First-principles data

crystal & space group & theory & highest polar longitudinal optical phonon frequency [1/cm] \\
\hline
orthorhombic AgCl₂Cs & - & r2SCAN and r2SCAN+rVV10 & 224 \\
In₂Li₂S₆Si & Cc, No. 9 & DFT-r2SCAN & 575 \\
O₉SrV₄ & P4/n, No. 85 & PBEsol+U & 1061 \\
BaO₅PdPr₂ & P4/mbm, No. 127 & DFT-r2SCAN & 680 \\
As₂O₈Pb₃ & P2₁/c, No. 14 & DFT-r2SCAN & 881 \\
CoO₁₂Ru₂Sr₆ & C2/m, No. 12 & r2SCAN+U and PBEsol+U & 778 \\
La2CoMnO6 & P21/c & r2SCAN+U and PBEsol+U & 636 \\
C₂H₉FeNO₇P₂ & P-1, No. 2 & r2SCAN+U+rVV10 and HSE06 & 3528 \\
Cd₄HgS₅ & R3m, No. 160 & r2SCAN and r2SCAN+rVV10 & 299 \\
BeGeN₂ & Pna2₁, No. 33 & DFT-r2SCAN & 933 \\
AgK₂P & Cmcm, No. 63 & r2SCAN and r2SCAN+rVV10 & 328 \\
AsMgSbSr₂ & Cmc2₁, No. 36 & r2SCAN and r2SCAN+rVV10 & 280 \\
PbCl2-type S₂Th & Pnma, No. 62 & DFT-r2SCAN & 343 \\
CrInS₄Zn & Imma, No. 74 & r2SCAN and PBEsol+U & 378 \\
Sr2Bi2Se5 & P-3m1 & r2SCAN and r2SCAN+rVV10 & 212 \\
Ag₂CaS₄Ti & I-42m, No. 121 & DFT-r2SCAN & 450 \\
LiBaH3 & Pm-3m & DFT-r2SCAN & 992 \\
SrCrF4 & I4/mcm & r2SCAN+U and HSE06 & 570 \\
pyrochlore Gd₂O₇Sn₂ & - & DFT-PBEsol & 659 \\
La2SiO4Te & Pbcm & DFT-r2SCAN & 947 \\